DFT results

We ran r2SCAN meta-GGA on Sm3InS6 (Pnnm) and found that its conduction-band effective mass is 0.56 m_0.